| formula | space group | case | functional | remark | result |
|---|---|---|---|---|---|
| CsNaNbF6 | P-31c | - | HSE06 hybrid DFT | - | maximum absolute local magnetic moment on Nb (atomic-sphere integration) 0.50 Bohr magnetons |
| Ho6Ni2Sn intermetallic | Immm | - | r2SCAN meta-GGA | - | heat of formation -0.45 eV/atom |
| scandium lead oxide Sc3PbO | Pm-3m | - | RPA@r²SCAN | - | heat of formation -1.43 eV/atom |
| Ba2Au7Ga2 intermetallic | C2/m | - | r2SCAN meta-GGA | - | barium electric field gradient (Vzz) -5.19 ×10²¹ V/m²; asymmetry parameter η of the Ba EFG tensor 0.13; size of the Ba NMR quadrupolar coupling CQ 29.6 MHz; maximum barium nuclear quadrupole resonance (NQR) frequency 14.8 MHz; gallium electric field gradient (Vzz) -6.06 ×10²¹ V/m²; asymmetry parameter η of the Ga EFG tensor 0.83 |
| Sc8Te | P-62m | - | r2SCAN meta-GGA | metallic, and in good metals electrons carry most of the heat | electronic thermal conductivity LσT at 300 K (Wiedemann–Franz) 7.3 W/mK; K/μ 1.39; longitudinal sound velocity 5.67 km s⁻¹; transverse elastic wave velocity vt 3.43 km s⁻¹; mean sound velocity vm 3.80 km s⁻¹; Debye temp. 389 K; amorphous limit of the lattice thermal conductivity 0.83 W/mK |
| platinum copper germanide Pt2CuGe | P4/mmm | - | r2SCAN meta-GGA | - | closest Pt–Cu contact distance 2.69 Å; closest Pt–Ge contact distance 2.69 Å |
| Ge2N2O | Imm2 | (100) biaxial strain, ε = +1% | PBEsol+D3(BJ) | - | harmonic mean of the directional hole effective masses 1.329 mₑ |
| LiGa | Fd-3m | - | r2SCAN meta-GGA | metallic, and in good metals electrons carry most of the heat | κe at 300 K (Wiedemann–Franz, PBEsol) 19 W/mK; K/μ 1.16; longitudinal sound velocity 5.04 km s⁻¹; transverse elastic wave velocity vt 3.19 km s⁻¹; mean sound velocity vm 3.51 km s⁻¹; Debye temp. 426 K; amorphous limit of the lattice thermal conductivity 1.1 W/mK |